First-principles data

| compound | space group | theory | result |
|---|---|---|---|
| LiUSn2S5 | Cmc21 | r2SCAN+rVV10 | volume of the unit cell 870.8 Å³; number of atoms in the cell 36; volume per atom 24.19 Å³ |
| HfGe$_{2}$MoTe$_{3}$O$_{2}$F$_{16}$ | C2 | r2SCAN+rVV10 | volume of the unit cell (100 atoms) 1523 Å³ |
| Li2CoInO4 | P4122 | r2SCAN+U | volume of the unit cell (32 atoms) 302.7 Å³ |
| B1 rubidium chloride | - | DFT (PBEsol) | volume of the unit cell 279.8 Å³; number of atoms in the cell 8 |
| Fr2KYI6 | Fm-3m | PET-MAD-S 1.6 (machine-learned potential) | volume of the unit cell 2071 Å³; number of formula units Z 4; volume per atom 51.78 Å³ |
| Ga4AlAsBi4 | R3m | DFT (PBEsol) | volume of the unit cell (hexagonal axes, 30 atoms) 898.2 Å³; volume per atom 29.94 Å³ |
| Ta$_{10}$FeBa$_{4}$O$_{30}$ | Imm2 | r2SCAN+U | volume of the unit cell 1211 Å³; number of atoms in the cell 90 |
| potassium bisulfide | Cc | DFT (PBEsol) | volume of the unit cell (Z = 4) 368.6 Å³; volume per atom 30.72 Å³ |
| GaBNAs | P$\bar{6}$m2 | r2SCAN+D3(BJ) | volume of the unit cell 67.58 Å³; number of formula units Z 1 |
| AlGaS$_{3}$ | R$\bar{3}$ | SevenNet-l3i5 (machine-learned potential) | volume of the unit cell (hexagonal axes, Z = 6) 543.1 Å³ |
| Sn$_{2}$TiZrSe$_{8}$ | P2/m | PBE+D3(BJ) | volume of the unit cell 291.6 Å³; number of formula units Z 1 |
| AlInSiGeO7 | P1 | DFT (PBE) | volume of the unit cell (11 atoms) 126.5 Å³ |
| Ta$_{6}$W | Fmmm | r2SCAN+rVV10 | volume of the unit cell 494.5 Å³; number of atoms in the cell 28 |
| Al$_{10}$WNb | P312 | DFT (r2SCAN) | volume of the unit cell 186.5 Å³; number of atoms in the cell 12 |
| SrAu2O2 | I41/amd | hybrid DFT (HSE06) | volume of the unit cell (20 atoms) 356.2 Å³ |
| PbGe$_{15}$ | P3m1 | PET-OMat-S (machine-learned potential) | volume of the unit cell (16 atoms) 401.2 Å³; volume per atom 25.08 Å³ |